Computed values

BaCaCuO3 (space group C2/m), (11-1) facet, Ca termination above 2 O / r²SCAN / empty surface states below conduction bottom 0.36 eV / tensile surface stress averaged over directions 1.0 N/m
LaAuAl6 (space group P4/mmm) / r²SCAN / states at the Fermi level per eV per atom of its element (La 5d) 0.34 / states at the Fermi level per eV per atom of its element (La 4f) 0.14 / states at the Fermi level per eV per atom of its element (Au 5d) 0.045 / states at the Fermi level per eV per atom of its element (Al 3p) 0.15
C4CrTi4 (space group I4/m), j: 0.3, double counting: fixed, bands: pbesol, kelvin: 600 / PBEsol+DMFT at 600 K with J = 0.3 eV and a fixed double counting / magnetic ions' share of the states at the poorer edge of the gap by DMFT, taken as 0 if there is no gap or a wide band sets it 0.00 %
Pa-3 PdAs2(111) on Fm-3m Li2Se(111) / r2SCAN+rVV10 / shortest distance across 2.53 Å / interface dipole 1.61 eV
beta-GaSe, temperature: 600, carriers: electrons, doping: 19 / strained cells' stresses (r2SCAN+rVV10) / longitudinal modulus, as AMSET was given it 58 GPa
As4Cu3K2O12 (space group C2/m) / r2SCAN+U / energy above hull 0.0 meV/atom / density 4.29 g/cm³
scheelite-type AsO4Y / r²SCAN / energy of formation -2.6 eV/atom
AuClCs2 (space group R-3m) / vdW-DF2 / lowest optical phonon at the zone centre (negative if imaginary) 48.27 cm⁻¹